Computed values

Calculations on Sc4ZrIn5 (P4/mmm) with r²SCAN yield a ΔE_hull of 0.0 meV/atom, an energy of cohesion of 3.91 eV/atom, a D(EF) of 0.50 per eV per atom, an unrenormalized Sommerfeld coefficient γ0 of 11.9 mJ/(mol K²) and a ρ_calc of 6.33 g cm⁻³. With PBEsol+DMFT, we obtain for Mo2As2P (Imm2) (Imm2 order with 30% unlike pairs) a Sommerfeld constant of 3.425 mJ/(mol K²). With PBEsol+DMFT, we obtain for TiV2WN4 (P3m1) a Sommerfeld constant of 5.856 mJ/(mol K²). Calculations on ScNiIrSn (F-43m) with r²SCAN yield a ΔE_hull of 71 meV/atom, an energy of cohesion of 5.38 eV/atom, a D(EF) of 0.45 per eV per atom, an unrenormalized Sommerfeld coefficient γ0 of 4.28 mJ/(mol K²), a ρ_calc of 10.75 g cm⁻³ and a formation energy per atom including spin-orbit coupling of -0.600 eV/atom. With r²SCAN, we obtain for Y5Mg (C2/m) a ΔE_hull of 66 meV/atom, an energy of cohesion of 3.69 eV/atom, a D(EF) of 1.37 per eV per atom, an unrenormalized Sommerfeld coefficient γ0 of 19.38 mJ/(mol K²) and a ρ_calc of 4.12 g cm⁻³. Calculations on Mg16PtAl12 (Cm) with r²SCAN yield a ΔE_hull of 27 meV/atom, an energy of cohesion of 2.73 eV/atom, a D(EF) of 0.33 per eV per atom, an unrenormalized Sommerfeld coefficient γ0 of 22.9 mJ/(mol K²), a ρ_calc of 2.69 g cm⁻³ and a formation energy per atom including spin-orbit coupling of -0.097 eV/atom. Calculations on BaRhF5 (P212121) with r²SCAN yield a vib. entropy (50 K) of 18.9 J/(mol K), a vib. entropy (100 K) of 58.1 J/(mol K), a vib. entropy (200 K) of 128.8 J/(mol K), a vib. entropy (298 K) of 184.1 J/(mol K), a vib. entropy (600 K) of 294.7 J/(mol K) and a vib. entropy (1000 K) of 381.5 J/(mol K). Calculations on Mg4In7Ga (P-1) with r²SCAN yield a ΔE_hull of 48 meV/atom, an energy of cohesion of 2.27 eV/atom, a D(EF) of 0.37 per eV per atom, an unrenormalized Sommerfeld coefficient γ0 of 10.6 mJ/(mol K²) and a ρ_calc of 5.79 g cm⁻³.